Calculated properties

r²SCAN+rVV10 predicts that Zr₄C₂NH (R3̄m) has a total spin moment of 0.6 μB per formula unit.
r²SCAN+U predicts that VSbO₃ (Pnma) has a total spin moment of 2.0 μB per formula unit.
r²SCAN+rVV10 gives Si₃C₂S₂ (P4̄m2) a total spin moment of 0.00 μB per formula unit.
HSEsol gives Na₂Be₂AsP (P6̄m2) a total spin moment of 0.00 μB per formula unit.
optB86b-vdW gives GeTe (P6₃mc) a total spin moment of 0.00 μB per formula unit.
DFT (LDA) predicts that Ba₂RuAlO₆ (Fm3̄m) (remark: not the ground state) has a total spin moment of 2.01 μB per formula unit.
DFT-r2SCAN gives V₃Al₂O (P4₁32) (remark: the magnetic order is undecided) a total spin moment of 0.00 μB per formula unit.
DFT-r2SCAN predicts that ZrNbFeCo₃ (R3m) (remark: doubtful; another spin order may be lower) has a total spin moment of 4.3 μB per formula unit.
DFT-PBE predicts that Fe₂CoPt (R3m) (remark: another spin order may be lower) has a total spin moment of 7.47 μB per formula unit.
DFT-r2SCAN predicts that Tm4RhAg (F-43m) (remark: 4f moments left out) has a total spin moment of 0.00 μB per formula unit.
DFT-r2SCAN predicts that Zr₉Pb₂C₈ (R3̄m) has a total spin moment of 0.00 μB per formula unit.
r²SCAN+U predicts that Li₂MoO₃ (P1̄) has a total spin moment of 0.00 μB per formula unit.
DFT-r2SCAN gives hexagonal Mn₃Sn (P6₃/mmc) (remark: other calculations of this phase find no net moment) a total spin moment of 11.19 μB per formula unit.
DFT-r2SCAN gives Al₂₄RuB₇N₃₂ (P1) (remark: the magnetic order is undecided) a total spin moment of 1.00 μB per formula unit.
DFT-r2SCAN gives Al₂Si₂O₇ (C2/m) a total spin moment of 0.00 μB per formula unit.
revTPSS predicts that YFe₂GaGe (I4mm) has a total spin moment of 0.00 μB per formula unit.